[MACE-MPA-0+D3(BJ) (machine-learned potential)] LiGaCl4 [C2/m, No. 12]: volume of the unit cell (12 atoms) = 254.0 Å³, volume per atom = 21.17 Å³
[r2SCAN+rVV10] B19 TiPt [Pmma]: cell volume V (Z = 2) = 61.24 Å³, volume per atom = 15.31 Å³
[HSE06] Ca2CdSb2 [Cmc21, No. 36]: conventional cell volume (Z = 4) = 602.4 Å³, volume per atom = 30.12 Å³
[GFN1-xTB (tight binding)] zinc-blende AlAs [F-43m]: cell volume V (8 atoms) = 173.7 Å³
[PET-OMat-S (machine-learned potential)] MnSn2 [I4/mcm, No. 140]: volume of the unit cell = 232.2 Å³, number of formula units Z = 4, volume per atom = 19.35 Å³
[r2SCAN] Mn11CoGe4 [Pmm2, No. 25]: volume of the unit cell = 220.0 Å³, number of formula units Z = 1
[LAK] Pb3CdSe4 [I4/mmm, No. 139]: unit cell volume (16 atoms) = 475.5 Å³, volume per atom = 29.72 Å³
[r2SCAN] Pt5GaP [P4/mmm, No. 123]: unit-cell volume = 105.5 Å³, number of formula units Z = 1, volume per atom = 15.07 Å³
[r2SCAN] rutile HfO2: conventional cell volume = 75.36 Å³, number of formula units Z = 2, volume per atom = 12.56 Å³
[BEEF-vdW] LaGa2 [I41/amd]: cell volume = 291.6 Å³, number of atoms in the cell = 12, volume per atom = 24.30 Å³
[r2SCAN] EuHBr [P4/nmm, No. 129]: conventional cell volume (6 atoms) = 124.6 Å³
[MACE-MPA-0 (machine-learned potential)] Ga2LuAlO6 [R3]: volume of the conventional unit cell (hexagonal axes, 30 atoms) = 312.7 Å³
[BEEF-vdW] BaMo2O4 [Imma, No. 74]: volume of the conventional unit cell (28 atoms) = 413.1 Å³
[r2SCAN] Hf3ZrO8 [P-1, No. 2]: cell volume V = 278.4 Å³, number of formula units Z = 2
[r2SCAN] TiRh2Ni [P4/mmm, No. 123]: unit cell volume (Z = 1) = 52.54 Å³, volume per atom = 13.14 Å³
[LDA] Rh2O3(II)-type In2O3: volume of the unit cell = 244.0 Å³, number of atoms in the cell = 20
[r2SCAN+rVV10] Sn4SbSe7 [P-3m1]: conventional cell volume (Z = 1) = 317.2 Å³
[r2SCAN+rVV10] HoYGeI2 [P3m1]: unit cell volume (5 atoms) = 161.1 Å³
[MACE-MPA-0 (machine-learned potential)] Li2ZnBr2I2 [P1, No. 1]: unit cell volume = 230.3 Å³, number of atoms in the cell = 7
[r2SCAN+rVV10] CsAuS [Cmcm, No. 63]: unit-cell volume (12 atoms) = 387.0 Å³
[PET-MAD-S 1.6 (machine-learned potential)] FrSr2F5 [I4/mmm]: unit-cell volume = 321.2 Å³, number of atoms in the cell = 16
[r2SCAN] Sc2AlN3 [P3m1, No. 156]: unit cell volume = 865.0 Å³, number of atoms in the cell = 78
[PBEsol] NaAgTl2S2Se2 [C2, No. 5]: unit-cell volume (Z = 2) = 445.8 Å³
[SevenNet-0 (machine-learned potential)] SnHfGeSiO8 [P2, No. 3]: unit cell volume (12 atoms) = 125.9 Å³, volume per atom = 10.49 Å³